DFT results

Compound; Symmetry; System; Theory; Frequency below which heat is carried (50%) [cm-1]; Frequency below which heat is carried (90%) [cm-1]
ordered InSb₀.₅P₀.₅; I-42d; at T = 300 K; r²SCAN+rVV10; 30; 80
SnSiO3; P2/c; at 600 K; r²SCAN; 45; 479
K₂Zr(BO₃)₂; R-3m; at T = 300 K; r²SCAN; 76; 216
RhSbS; Pca2₁; at T = 600 K; r²SCAN; 66; 127
RhNbO₄; I4₁md; at T = 600 K; r²SCAN; 82; 246
Sr₃Si₂As₄; C2/c; at T = 600 K; r²SCAN+rVV10; 47; 114
Ti₂Rh; I4/mmm; at T = 600 K; r²SCAN; 127; 244
fergusonite yttrium niobate; C2/c; at T = 600 K; r²SCAN; 88; 389